DFT results

[DFT (r2SCAN)] Ag4 Ba2 Ga3 In1 (P-4m2, no. 115) (remark: metallic, and in good metals electrons carry most of the heat): longitudinal sound speed = 3.16 km/s, transverse sound speed = 1.33 km/s, mean sound speed = 1.50 km/s, Debye temperature = 154 K, minimum lattice thermal conductivity = 0.39 W/(m K)